Calculated properties

Within HISS, Y3PdZn2 (P4/mmm) is found to have a cell volume of 135.5 Å³ and a number of formula units Z of 1.

orthorhombic Hf2NiC (Cmcm, orthorhombic) was studied in MACE-MPA-0 (machine-learned potential), where its volume of the unit cell (Z = 4) equals 229.7 Å³.

tetragonal FrAgCuPo2 (I-4m2, tetragonal) was studied in r²SCAN, where its volume of the conventional unit cell (Z = 2) equals 338.9 Å³.

monoclinic HfZrSe2Te2 (Cm, monoclinic) was studied in rVV10, where its volume of the unit cell equals 344.0 Å³ and its number of atoms in the cell equals 12.

Within PBEsol, trigonal ZrTa5CN5 (P3m1, trigonal) is found to have a volume of the conventional unit cell (Z = 1) of 129.0 Å³ and a volume per atom of 10.75 Å³.

cubic W3Mn3C (Fd-3m, cubic) was studied in r²SCAN, where its unit cell volume (112 atoms) equals 1429 Å³ and its volume per atom equals 12.76 Å³.

Within LDA, cubic Rb2CaMgF6 (Fm-3m, cubic) is found to have a conventional cell volume (40 atoms) of 583.7 Å³ and a volume per atom of 14.59 Å³.

orthorhombic Mg2Ge3 (Pnnm, orthorhombic) was studied in PET-OMAD-S (machine-learned potential), where its unit cell volume (10 atoms) equals 204.0 Å³.